## Bi1 Sb1 Te3 (P2/m, #10)
LDA results
volume of the unit cell (10 atoms): 323.6 Å³

## Co1 Ni1 (I41/amd, #141)
r2SCAN results
volume of the conventional unit cell: 85.04 Å³
number of atoms in the cell: 8

## Ag1 Al1 Se4 Zn2 (I-4, #82)
HSE06 results
conventional cell volume (Z = 2): 382.9 Å³

## Al2 Fe3 (Fdd2, #43)
MEAM (force field) results
volume of the conventional unit cell (40 atoms): 505.1 Å³

## L12 Pd3Sn (Pm-3m)
BEEF-vdW results
unit cell volume (4 atoms): 67.52 Å³

## Al1 Co2 Sn1 Zn2 (Amm2, #38)
r2SCAN results
unit cell volume (Z = 2): 187.3 Å³

## W2Mo (Fmmm)
PET-OMat-S (machine-learned potential) results
unit cell volume (12 atoms): 192.6 Å³

## Cd1 Ga1 Li1 Te3 (C2221, #20)
HSE06 results
unit cell volume: 761.8 Å³
number of formula units Z: 4

## Cu3 Ni1 Se2 Te2 (Cmm2, #35)
HSEsol results
volume of the unit cell (16 atoms): 351.7 Å³
volume per atom: 21.98 Å³

## Br5 I1 In2 K2 (P1, #1)
HISS+SOC results
unit cell volume: 381.9 Å³
number of formula units Z: 1

## Co1 Pd1 Ti4 (P4/mmm, #123)
MACE-MPA-0 (machine-learned potential) results
unit cell volume (6 atoms): 91.47 Å³

## C4 Fe3 La2 Mo1 (C222, #21)
MACE-MPA-0 (machine-learned potential) results
unit cell volume: 267.6 Å³
number of formula units Z: 2

## ScOF (Fddd)
r2SCAN results
unit cell volume: 589.9 Å³
number of formula units Z: 16

## beta-HfB2O5
vdW-DF-cx results
cell volume V (Z = 4): 272.0 Å³
volume per atom: 8.500 Å³

## C2 Ta1 W1 (R-3m, #166)
PBE results
unit cell volume (hexagonal axes): 130.0 Å³
number of atoms in the cell: 12

## Al1 Ga1 N1 Sb1 (P3m1, #156)
PBE results
cell volume (Z = 1): 75.93 Å³